Simulation summary

[r²SCAN] MgAlF₆ [Fm3̄m]: E above hull = 119 meV/atom, energy of cohesion = 4.58 eV/atom, DOS at the Fermi level = 0.62 per eV per atom, Sommerfeld parameter γ from the bare DOS at E_F = 11.60 mJ/(mol K²), density = 2.60 g/cm³
[r²SCAN] Hf₂FeAu [P4/mmm]: E above hull = 75 meV/atom, energy of cohesion = 5.54 eV/atom, DOS at the Fermi level = 0.60 per eV per atom, Sommerfeld parameter γ from the bare DOS at E_F = 5.64 mJ/(mol K²), density = 14.28 g/cm³, formation energy with SOC = -0.362 eV/atom
[r²SCAN] LaAu₃In₄ [P4/mmm]: E above hull = 2 meV/atom, energy of cohesion = 3.53 eV/atom, DOS at the Fermi level = 0.42 per eV per atom, Sommerfeld parameter γ from the bare DOS at E_F = 8.00 mJ/(mol K²), density = 10.35 g/cm³, formation energy with SOC = -0.576 eV/atom
[r²SCAN] LaRu₂Si₂ [I4/mmm]: E above hull = 0.0 meV/atom, energy of cohesion = 6.12 eV/atom, DOS at the Fermi level = 0.37 per eV per atom, Sommerfeld parameter γ from the bare DOS at E_F = 4.40 mJ/(mol K²), density = 7.38 g/cm³ [measured: Sommerfeld coefficient 6.5 mJ/(mol K²) (ThCr2Si2 type)]
[r²SCAN] TiCuSiAs [P4/nmm]: E above hull = 47 meV/atom, energy of cohesion = 4.54 eV/atom, DOS at the Fermi level = 0.24 per eV per atom, Sommerfeld parameter γ from the bare DOS at E_F = 2.24 mJ/(mol K²), density = 6.11 g/cm³
[r2SCAN+rVV10] TaMo₂Te₂Se₄ [P3m1]: E above hull = 106 meV/atom, energy of cohesion = 4.58 eV/atom, DOS at the Fermi level = 0.15 per eV per atom, Sommerfeld parameter γ from the bare DOS at E_F = 3.24 mJ/(mol K²), density = 7.50 g/cm³, formation energy with SOC = -0.562 eV/atom
[r²SCAN] ScPd₁₄Au [P4/mmm]: E above hull = 8 meV/atom, energy of cohesion = 4.29 eV/atom, DOS at the Fermi level = 1.26 per eV per atom, Sommerfeld parameter γ from the bare DOS at E_F = 47.5 mJ/(mol K²), density = 11.78 g/cm³, formation energy with SOC = -0.243 eV/atom
[r²SCAN] HfZn [Pm3̄m]: E above hull = 11 meV/atom, energy of cohesion = 4.15 eV/atom, DOS at the Fermi level = 0.23 per eV per atom, Sommerfeld parameter γ from the bare DOS at E_F = 1.10 mJ/(mol K²), density = 11.48 g/cm³, formation energy with SOC = -0.237 eV/atom
[r²SCAN] Ca₂LaAu₃ [P4/mmm]: E above hull = 45 meV/atom, energy of cohesion = 3.89 eV/atom, DOS at the Fermi level = 0.64 per eV per atom, Sommerfeld parameter γ from the bare DOS at E_F = 9.12 mJ/(mol K²), density = 9.09 g/cm³, formation energy with SOC = -0.837 eV/atom
[r²SCAN] BaMg₂Si [P4/nmm]: E above hull = 84 meV/atom, energy of cohesion = 2.80 eV/atom, DOS at the Fermi level = 0.22 per eV per atom, Sommerfeld parameter γ from the bare DOS at E_F = 2.12 mJ/(mol K²), density = 3.15 g/cm³
[r²SCAN] Ba₅Pt₂Au₂ [Cmce]: E above hull = 14 meV/atom, energy of cohesion = 3.93 eV/atom, DOS at the Fermi level = 0.46 per eV per atom, Sommerfeld parameter γ from the bare DOS at E_F = 9.81 mJ/(mol K²), density = 8.05 g/cm³, formation energy with SOC = -0.743 eV/atom
[r²SCAN] Ca₂Pt₂In₃Sn [Cm]: E above hull = 0.0 meV/atom, energy of cohesion = 4.07 eV/atom, DOS at the Fermi level = 0.33 per eV per atom, Sommerfeld parameter γ from the bare DOS at E_F = 6.24 mJ/(mol K²), density = 8.56 g/cm³, formation energy with SOC = -0.812 eV/atom
[r²SCAN] Gd3Ru4Si12 [Cmce]: E above hull = 10 meV/atom, energy of cohesion = 5.55 eV/atom, DOS at the Fermi level = 0.19 per eV per atom, Sommerfeld parameter γ from the bare DOS at E_F = 8.4 mJ/(mol K²), density = 6.58 g/cm³
[r²SCAN] La₂ZnIn₂ [C2/m]: E above hull = 26 meV/atom, energy of cohesion = 3.42 eV/atom, DOS at the Fermi level = 0.50 per eV per atom, Sommerfeld parameter γ from the bare DOS at E_F = 5.85 mJ/(mol K²), density = 6.72 g/cm³
[r²SCAN] Zr₂Co₁₂P₇ [P6̄]: E above hull = 0.0 meV/atom, energy of cohesion = 5.10 eV/atom, DOS at the Fermi level = 0.34 per eV per atom, Sommerfeld parameter γ from the bare DOS at E_F = 16.6 mJ/(mol K²), density = 7.66 g/cm³
[r²SCAN] CrMn₂GeN [I4/mcm]: E above hull = 72 meV/atom, energy of cohesion = 4.10 eV/atom, DOS at the Fermi level = 0.33 per eV per atom, Sommerfeld parameter γ from the bare DOS at E_F = 3.85 mJ/(mol K²), density = 6.49 g/cm³
[r²SCAN] Ca₂Ni₃PtSb₄ [P4̄m2]: E above hull = 58 meV/atom, energy of cohesion = 3.99 eV/atom, DOS at the Fermi level = 0.50 per eV per atom, Sommerfeld parameter γ from the bare DOS at E_F = 11.9 mJ/(mol K²), density = 7.65 g/cm³, formation energy with SOC = -0.584 eV/atom
[r²SCAN] La₂RhIr [P2₁/m]: E above hull = 41 meV/atom, energy of cohesion = 5.87 eV/atom, DOS at the Fermi level = 0.32 per eV per atom, Sommerfeld parameter γ from the bare DOS at E_F = 3.00 mJ/(mol K²), density = 10.02 g/cm³, formation energy with SOC = -0.745 eV/atom
[r²SCAN] CaPtSi [P2₁/c]: E above hull = 23 meV/atom, energy of cohesion = 5.19 eV/atom, DOS at the Fermi level = 0.21 per eV per atom, Sommerfeld parameter γ from the bare DOS at E_F = 1.47 mJ/(mol K²), density = 7.33 g/cm³, formation energy with SOC = -1.029 eV/atom
[r2SCAN+rVV10] Hg₂HfCl₅ [P1̄]: E above hull = 82 meV/atom, energy of cohesion = 3.31 eV/atom, DOS at the Fermi level = 0.06 per eV per atom, Sommerfeld parameter γ from the bare DOS at E_F = 1.20 mJ/(mol K²), density = 5.64 g/cm³, formation energy with SOC = -1.462 eV/atom
[r²SCAN] Y₃RhSn₃Ge₂ [P6̄2m]: E above hull = 78 meV/atom, energy of cohesion = 4.65 eV/atom, DOS at the Fermi level = 0.66 per eV per atom, Sommerfeld parameter γ from the bare DOS at E_F = 13.95 mJ/(mol K²), density = 7.11 g/cm³, formation energy with SOC = -0.725 eV/atom
[r2SCAN+rVV10] α-RhBi₄: E above hull = 5 meV/atom, energy of cohesion = 3.34 eV/atom, DOS at the Fermi level = 0.27 per eV per atom, Sommerfeld parameter γ from the bare DOS at E_F = 3.20 mJ/(mol K²), density = 11.05 g/cm³, formation energy with SOC = -0.094 eV/atom [measured: density 11 g/cm³ (α, X-ray)]
[r²SCAN] LaSc₂MgPt₂ [P3̄m1]: E above hull = 52 meV/atom, energy of cohesion = 5.13 eV/atom, DOS at the Fermi level = 0.76 per eV per atom, Sommerfeld parameter γ from the bare DOS at E_F = 10.80 mJ/(mol K²), density = 8.09 g/cm³, formation energy with SOC = -0.942 eV/atom
[r²SCAN] Sc6IrCu2 [Immm]: E above hull = 47 meV/atom, energy of cohesion = 4.74 eV/atom, DOS at the Fermi level = 0.78 per eV per atom, Sommerfeld parameter γ from the bare DOS at E_F = 16.56 mJ/(mol K²), density = 5.59 g/cm³, formation energy with SOC = -0.393 eV/atom